{"formula": "antiperovskite Mn4N", "sg": "Pm-3m", "case": "at 6 GPa", "xc": "PBEsol+SOC", "net magnetic moment μ [μB per atom]": 2.1, "observed": "Mn4N (Pm-3m) at ambient pressure: saturation moment per atom = 0.2 μB"}
{"formula": "hafnium germanate", "sg": "I4₁/amd, No. 141", "xc": "r2SCAN meta-GGA", "effective hole mass parallel to the ab plane [m_e]": 2.0, "c-axis hole effective mass [m_e]": 5.7}
{"formula": "serrabrancaite (MnPO₄·H₂O)", "xc": "r²SCAN+U", "TCW [K]": -12}
{"formula": "O₇Rb₆Si₂", "sg": "P2₁/c, No. 14", "xc": "HSE06 hybrid DFT", "theoretical direct band gap [eV]": 4.84, "theoretical SOC-corrected band gap [eV]": 4.84}
{"formula": "β-tungsten", "case": "ε_[110] = +1%, uniaxial", "xc": "GFN1-xTB (tight binding)", "strain energy per atom [meV atom⁻¹]": 0.616, "longitudinal stress in uniaxial tension (+) or compression (−) [GPa]": 1.151}
{"formula": "NiSi₄Ta", "sg": "R-3m, No. 166", "xc": "PET-OMat-S (machine-learned potential)", "remark": "without LO-TO splitting", "highest-frequency Γ mode without LO–TO splitting [cm^-1]": 378}
{"formula": "Sr2Pd3Ga4Al", "sg": "P-4m2", "xc": "r2SCAN meta-GGA", "reflectance at 450 nm [%]": 57, "reflectance at 550 nm [%]": 58, "reflectance at 633 nm [%]": 69, "reflectance at 650 nm [%]": 71}
{"formula": "CoNiAgSb4", "sg": "C2/m", "case": "-0.5% biaxial strain in the (010) plane", "xc": "r2SCAN meta-GGA", "density of electronic states g(E) within roughly 0.4 eV on either side of the Fermi level [states/eV per atom]": 0.508}
{"formula": "AgCd₂GaSe₄", "sg": "I-42m, No. 121", "case": "(102) face", "xc": "r²SCAN+rVV10", "surface energy per unit area [J m-2]": 0.5}
{"formula": "R3m BaTiO3(11-20) on F-43m AlAs(110)", "xc": "r²SCAN+rVV10 with HSE06 band edges", "ΔEv (BaTiO₃ relative to AlAs) [eV]": -3.56, "ΔEc (BaTiO₃ relative to AlAs) [eV]": -1.88}
{"formula": "strontium metaborate", "sg": "Pbcn, No. 60", "xc": "r2SCAN meta-GGA", "ε_inf": 2.64, "lowest optical phonon frequency at Γ [cm^-1]": 52, "maximum zone-center phonon frequency with LO-TO splitting [cm^-1]": 1587}
{"formula": "NiRh₄Zn₅", "sg": "P4/mmm, No. 123", "xc": "r2SCAN meta-GGA", "real part ε1 of the complex permittivity for 633 nm light": -2.7, "absorptive part ε2 of the complex permittivity for 633 nm light": 14}
{"formula": "Sn4Se3Te", "case": "sheet", "xc": "GGA-PBEsol", "IP [eV]": 4.1}
{"formula": "CoFeGaRh", "sg": "F-43m, No. 216", "xc": "r2SCAN meta-GGA", "ΔEf [eV per atom]": -0.4}
{"formula": "Cu₆NiRhSr₂", "sg": "R-3, No. 148", "xc": "r2SCAN meta-GGA", "elastic stiffness C11 [GPa]": 140, "elastic stiffness C12 [GPa]": 71.6, "elastic stiffness C13 [GPa]": 55.2, "elastic stiffness C33 [GPa]": 141, "elastic stiffness C44 [GPa]": 22.1, "elastic stiffness C14 [GPa]": -9.2}
{"formula": "interface between Au(001) and rock salt-type KBr(110)", "xc": "r²SCAN+rVV10", "remark": "this method failed a lab check: a work of adhesion's change between two substrates", "reversible work per unit area to separate the interface into two free surfaces [J m-2]": 0.47, "work of adhesion Wad (at most 2γ_metal) [J m-2]": 0.47, "Young contact angle θY [°]": 131}
{"formula": "bismuth nickel manganese oxide", "sg": "C2/c, No. 15", "case": "(111) face, top layer O (out of Bi₂O₂), then Bi₂O (out of Bi₂O₂) and O", "xc": "r²SCAN+U", "surface energy per unit area [J m-2]": 0.8}
{"formula": "BaGe₂La₂S₈", "sg": "Cc, No. 9", "xc": "r²SCAN and r²SCAN+rVV10", "ε_inf": 5.24, "ionic part of the relative permittivity": 6.42, "refractive index (RI)": 2.29, "optical anisotropy Δn": 0.063, "optical reflectivity at photon energies below Eg": 0.154, "optical polarizability [Å³ per formula unit]": 46.8}
{"formula": "Ca2Zn3Al5", "sg": "Ibam", "xc": "r2SCAN meta-GGA", "elastic stiffness C44 [GPa]": 45.3, "elastic stiffness C55 [GPa]": 48.8, "elastic stiffness C66 [GPa]": 48.5}
{"formula": "BaBi₂O₆Sr", "sg": "P2₁, No. 4", "case": "p-type conduction", "xc": "r²SCAN + spin-orbit coupling", "remark": "The undoped crystal's own electrons and holes change the coefficient by 10 μV/K or more up to 10¹⁸ per cm³ at 600 K and up to 10¹⁹ at 900 K, and the second set's often at heavier doping and lower temperature too. Those values, of which some even have their sign reversed, hang on the gap, and on giving electrons and holes the same relaxation time. r2SCAN usually makes a gap too narrow. HSE06 gives these bands a gap of 1.00 eV", "thermopower S with 1e+18 carriers/cm³ at 600 K [μV K⁻¹]": 470, "thermopower S with 1e+19 carriers/cm³ at 600 K [μV K⁻¹]": 510, "thermopower S with 1e+20 carriers/cm³ at 600 K [μV K⁻¹]": 316, "thermopower S with 1e+21 carriers/cm³ at 600 K [μV K⁻¹]": 124}
{"formula": "In₂Mg₇Ni₂", "sg": "Immm, No. 71", "xc": "r2SCAN meta-GGA", "nickel electric field gradient (Vzz) [×10²¹ V/m²]": 0.97, "ηQ(Ni)": 0.03, "magnitude of CQ(Ni) [MHz]": 3.79, "highest-frequency Ni NQR line [MHz]": 1.90, "indium electric field gradient (Vzz) [×10²¹ V/m²]": -6.54, "ηQ(In)": 0.29}
{"formula": "La6Cu3Ni", "sg": "Amm2", "case": "+1% uniaxial strain along [010], other dimensions held", "xc": "AM05", "remark": "doubtful", "density of electronic states g(E) within roughly 0.2 eV on either side of the Fermi level [states/eV per atom]": 1.104}
{"formula": "ZrP2O7", "sg": "Pnnm", "case": "Cl on O's site, site 8h at 0.2 0.93 0.27", "xc": "r²SCAN with HSE06 band edges", "remark": "The perfect crystal gains by a distortion that a defect or a carrier set off in another calculation, so it is probably unstable at 0 K, and these numbers are for the undistorted form", "(1+/1-) level relative to the valence band maximum [eV]": 4.02, "(1+/1-) level's depth below the conduction band minimum [eV]": 2.05}
{"formula": "Li₂PaS₃", "sg": "C2/m, No. 12", "xc": "r2SCAN meta-GGA", "V/N [Å³ per atom]": 21}